First-principles data

| Compound | Space group | Case | Functional | Remark | Result |
|---|---|---|---|---|---|
| HfZrTi | P-6m2 | - | r2SCAN | - | magnitude of the Zr quadrupole coupling constant 15.5 MHz; highest Zr NQR frequency 4.65 MHz; main component V$_{zz}$ of the EFG tensor at Ti -0.65 ×10²¹ V/m²; Ti quadrupolar asymmetry parameter η$_Q$ 0.00; magnitude of the Ti quadrupole coupling constant 3.90 MHz; highest Ti NQR frequency 0.835 MHz |
| Al$_2$Hf$_2$O$_7$ in contact with Si | - | - | r2SCAN | a learned potential made the glass; this method failed its lab check | density of the dielectric 6.537 g cm⁻³; ε$_{inf}$ (insulator) 3.517 |
| RbBaFe$_2$Cl$_8$ | C2/m, #12 | - | r2SCAN+U+rVV10 | - | mean Bader basin volume V$_{Bader}$ of Rb 28.5 Å3; mean Bader basin volume V$_{Bader}$ of Ba 28.3 Å3; mean Bader basin volume V$_{Bader}$ of Fe 12.1 Å3; mean Bader basin volume V$_{Bader}$ of Cl 33.0 Å3 |
| NbCoNiB$_2$ | I$\bar{4}$m2, #119 | - | r2SCAN | - | density of states at the Fermi energy 0.41 per eV per atom |
| PdNb2O6 | C2/m | on the lattice of CuNb2O6 | PBEsol+DMFT | - | largest paramagnetic-state d-shell local moment at long times 1.624 μ_B; max. instantaneous d moment 1.735 μ_B |
| CoMnFeO4 | P4122 | - | r2SCAN+U | - | ratio of bulk to shear moduli (K/G) 2.60; longitudinal wave speed c$_L$ 7.15 km/s; transverse wave speed c$_T$ 3.60 km/s; Debye-averaged speed of sound 4.04 km/s; Θ$_D$ 544 K; minimum lattice contribution to the thermal conductivity 1.6 W/mK |
| CaAl2O4 | P21/c | Cd on Al's site | r2SCAN, against HSE06's band edges | - | acceptor level above the VBM 2.41 eV; ionization energy of the deepest defect level, measured from the nearer band edge 2.41 eV; defect-related photoluminescence (PL) peak energy 2.24 eV; classical energy barrier to non-radiative capture at the defect 0.78 eV |
| BaPuTiO$_6$ | P$\bar{3}$1c, #163 | - | r2SCAN | - | total magnetic moment per atom 0.22 Bohr magnetons per atom |
| Cu(SeO$_2$)$_2$(AsF$_6$)$_2$ | C2, #5 | - | r2SCAN | - | elastic stiffness C44 9.1 GPa; elastic stiffness C55 13.6 GPa; elastic stiffness C66 9.3 GPa; elastic stiffness C15 -1.8 GPa; elastic stiffness C25 1.7 GPa; elastic stiffness C35 0.4 GPa |
| Zr$_4$RhAg | P4/mmm, #123 | - | r2SCAN | - | shear modulus of elasticity 47.1 GPa; elastic modulus (E) 125 GPa; Poisson coefficient 0.33; ρ$_{calc}$ 7.83 g cm⁻³; hydrostatic bulk modulus 122 GPa; elastic anisotropy index Aᵁ 0.33 |
| Gd$_3$MgAlS$_7$ | P6$_3$, #173 | - | r2SCAN shifted to the HSE06 gap | - | n$_∞$ 2.38; ion-clamped dielectric constant 5.66; real part of the complex refractive index at 589 nm 2.47; zero-frequency electronic birefringence Δn(0) 0.008; optical birefringence at 589 nm 0.008; Abbe number V$_d$ 20 |
| SrCaAl4O8 | F-43m | - | MACE-MPA-0 (machine-learned potential) | - | lowest zone-centre optic mode frequency (negative when imaginary) 153.1 cm-1 |
| Y$_4$IrTe$_2$Se | P2/m, #10 | - | r2SCAN+rVV10 | metallic, and in good metals electrons carry most of the heat | ratio of bulk to shear moduli (K/G) 1.86; longitudinal wave speed c$_L$ 4.14 km/s; transverse wave speed c$_T$ 2.31 km/s; Debye-averaged speed of sound 2.58 km/s; Θ$_D$ 256 K; minimum lattice contribution to the thermal conductivity 0.54 W/mK |
| Ba$_2$Al$_2$O$_5$ | P4/mmm, #123 | under 20 GPa | WC | - | average electron effective mass 0.60 m₀ |
| Lu$_3$Y$_{13}$O$_{24}$ | P1, #1 | - | r2SCAN | signs depend on the cell's orientation | nonlinear optical coefficient d$_{23}$ 0.07 pm/V; nonlinear optical coefficient d$_{22}$ -0.07 pm/V; nonlinear optical coefficient d$_{11}$ -0.06 pm/V; nonlinear optical coefficient d$_{12}$ 0.04 pm/V; nonlinear optical coefficient d$_{14}$ 0.02 pm/V; nonlinear optical coefficient d$_{31}$ -0.02 pm/V |
| SrInF5 | C2/c | - | r2SCAN | - | lattice vibrational free energy at 50 K 42 meV atom⁻¹; lattice vibrational free energy at 100 K 39 meV atom⁻¹; lattice vibrational free energy at 200 K 22 meV atom⁻¹; lattice vibrational free energy at 298 K -5 meV atom⁻¹; lattice vibrational free energy at 600 K -126 meV atom⁻¹; lattice vibrational free energy at 1000 K -346 meV atom⁻¹ |
| Pd2CuGa | P4/mmm | - | r2SCAN | - | absorptive part ε$_2$ of the interband dielectric function averaged from 800 to 2500 nm 52 |
| Ti$_2$V$_2$In | I4/mmm, #139 | - | r2SCAN | - | main component V$_{zz}$ of the EFG tensor at Ti 0.11 ×10²¹ V/m²; Ti quadrupolar asymmetry parameter η$_Q$ 0.00; magnitude of the Ti quadrupole coupling constant 0.643 MHz; highest Ti NQR frequency 0.138 MHz; main component V$_{zz}$ of the EFG tensor at V 2.06 ×10²¹ V/m²; V quadrupolar asymmetry parameter η$_Q$ 0.00 |
| W2MoSe4S2 | P3m1 | - | r2SCAN with spin–orbit coupling | - | magnitude of the conduction-band spin splitting 18 meV |
| Al$_7$As$_5$Sb$_2$ | R3m, #160 | - | PBEsol | - | lowest zone-centre optic mode frequency (negative when imaginary) 34.21 cm-1 |
| K2Al2Si3O10 | Fdd2 | - | r2SCAN | - | DOS effective mass m$_d$* of the conduction band 0.50 m₀; CB effective density of states at 300 K 8.8e+18 per cm³; splitting between the lowest and second-lowest conduction bands 1.70 eV; m$_h$ 4.2 m₀; m$_h$* (DOS) 4.1 m₀; hole effective density of states (Nv) at 300 K 2.1e+20 per cm³ |
| SrAuAs | P6$_3$/mmc, #194 | (11$\bar{2}$3) slab | r2SCAN | - | γ$_{surf}$ 0.77 J m-2 |
| Y$_4$AuAsSe$_2$ | P2/m, #10 | - | PBEsol | - | formation energy from the elements -1.52 eV atom⁻¹ |
| Ni3PtGa3Al | R3 | - | r2SCAN | metallic, and in good metals electrons carry most of the heat | ratio of bulk to shear moduli (K/G) 2.45; longitudinal wave speed c$_L$ 5.21 km/s; transverse wave speed c$_T$ 2.68 km/s; Debye-averaged speed of sound 3.00 km/s; Θ$_D$ 381 K; minimum lattice contribution to the thermal conductivity 1.1 W/mK |